formula, space group, theory, result
VW2C2, "Immm, orthorhombic", DFT-r2SCAN, volume of the conventional unit cell (10 atoms) 111.3 Å³; volume per atom 11.13 Å³
Ga2PAs, P4/mmm, MACE-MPA-0 (machine-learned potential), unit cell volume 71.19 Å³; number of formula units Z 1
Fr2S3, "Cmc21, orthorhombic", DFT-r2SCAN, unit cell volume (Z = 4) 742.3 Å³
Ba2Sc8Mg7Zr16C19, "P-3m1, trigonal", DFT-r2SCAN, unit cell volume (52 atoms) 918.8 Å³
Nb2RuAl3, "P63/mmc, hexagonal", MACE-MPA-0 (machine-learned potential), cell volume V (12 atoms) 190.4 Å³; volume per atom 15.87 Å³
TlMgVO4, R3, DFT-r2SCAN, unit-cell volume (hexagonal axes) 378.6 Å³; number of atoms in the cell 21
SbSiTe3, "R-3, rhombohedral", rev-vdW-DF2, "volume of the unit cell (hexagonal axes, Z = 6) 966.0 Å³"
Mg2CdZnTe4, "Cm, monoclinic", MACE-MPA-0 (machine-learned potential), volume of the unit cell 544.5 Å³; number of formula units Z 2